Crystal & Space group & Method & Result \\
\hline
Ca$_4$PdCu & C2/c & r²SCAN & mean Bader basin volume (Ca) 19.7 Å³; mean Bader basin volume (Pd) 42.9 Å³; mean Bader basin volume (Cu) 53.0 Å³ \\
La$_6$AsP$_4$ & Cmcm & r2SCAN+rVV10 & mean Bader basin volume (La) 25.0 Å³; mean Bader basin volume (As) 39.4 Å³; mean Bader basin volume (P) 32.2 Å³ \\
Sr2PdIn6 & P-3m1 & r²SCAN & mean Bader basin volume (Sr) 20.5 Å³; mean Bader basin volume (Pd) 24.7 Å³; mean Bader basin volume (In) 28.5 Å³ \\
ScCoNiAl & F-43m & r²SCAN & mean Bader basin volume (Sc) 9.7 Å³; mean Bader basin volume (Co) 17.6 Å³; mean Bader basin volume (Ni) 18.0 Å³; mean Bader basin volume (Al) 9.1 Å³ \\